First-principles data

| Formula | Space group | Functional | Remark | Result |
|---|---|---|---|---|
| Ge5SiN8 | Pm | DFT-PBE | - | unit-cell volume 172.6 Å³; number of atoms in the cell 14 |
| Ba3ZnTiWO9 | P3m1 | DFT-HSE06 | - | unit-cell volume (15 atoms) 199.5 Å³ |
| Cs3Ta(O2)4 | I-42m | DFT-HSE06 | - | unit-cell volume (24 atoms) 471.8 Å³ |
| CsNa2As | Fm-3m | PET-OMat-S (machine-learned potential) | - | unit-cell volume (16 atoms) 474.9 Å³ |
| Zn₂SSe | R3m | PET-OMat-S+D3(BJ) (machine-learned potential) | - | unit-cell volume (hexagonal axes) 252.3 Å³; number of formula units Z 3 |
| CdGaSbTe | R3m | r²SCANh | - | unit-cell volume (hexagonal axes) 379.2 Å³; number of atoms in the cell 12 |
| CsSr₂BiO₅ | Immm | vdW-DF3-opt1 | - | unit-cell volume (18 atoms) 314.7 Å³; volume per atom 17.49 Å³ |
| YBiO4 | C2/c | SevenNet-l3i5 (machine-learned potential) | - | unit-cell volume (Z = 4) 328.4 Å³ |
| NaLiSO | P3m1 | PET-OMAD-S (machine-learned potential) | - | unit-cell volume (8 atoms) 129.7 Å³; volume per atom 16.21 Å³ |
| RaTe | Cmcm | HSE06+D3 | - | unit-cell volume (Z = 4) 326.8 Å³; volume per atom 40.85 Å³ |
| orthorhombic Bi₂SiO₅ | Cmc2₁ | PBE0 | - | unit-cell volume 450.2 Å³; number of formula units Z 4 |
| Ba₃AsPO₈ | R3m | DFT-r2SCAN | - | unit-cell volume (hexagonal axes) 595.9 Å³; number of formula units Z 3 |
| LaIr2Ga3 | P6/mmm | DFT-r2SCAN | - | unit-cell volume (6 atoms) 108.5 Å³; volume per atom 18.09 Å³ |
| RaAlO₆I | P312 | DFT-r2SCAN | - | unit-cell volume (9 atoms) 134.4 Å³; volume per atom 14.94 Å³ |
| ZrSnSSe₃ | P1 | rVV10 | - | unit-cell volume (Z = 1) 156.6 Å³; volume per atom 26.10 Å³ |
| Hf₃Co₂PtGe₃ | Amm2 | SevenNet-l3i5 (machine-learned potential) | - | unit-cell volume 284.0 Å³; number of formula units Z 2; volume per atom 15.78 Å³ |
| K₃Li₅Bi₂ | P3̄m1 | DFT-PBEsol | - | unit-cell volume 335.6 Å³; number of formula units Z 1; volume per atom 33.56 Å³ |
| Sn₄Zn₂S₃Se₃ | P3m1 | HISS | - | unit-cell volume 377.0 Å³; number of formula units Z 1 |
| SrInMnO4 | I4mm | DFT-PBEsol | not the ground state | unit-cell volume (14 atoms) 171.0 Å³; volume per atom 12.22 Å³ |
| Sr₈SnPbO₁₂ | R3̄ | DFT-r2SCAN | - | unit-cell volume (hexagonal axes) 1046 Å³; number of formula units Z 3 |
| Fe₃Ag | Pm3̄m | DFT-PBE | - | unit-cell volume 53.86 Å³; number of formula units Z 1 |
| AgAlO₂ | P6₃/mmc | PBEsol+SOC | - | unit-cell volume (Z = 2) 87.60 Å³ |
| Sr₂Y₂Cu₂SeSTe₄ | Amm2 | DFT-r2SCAN | - | unit-cell volume 652.2 Å³; number of atoms in the cell 24 |
| V₂Mn₃CoGa₂ | R3m | MACE-MPA-0 (machine-learned potential) | - | unit-cell volume (hexagonal axes) 294.3 Å³; number of atoms in the cell 24 |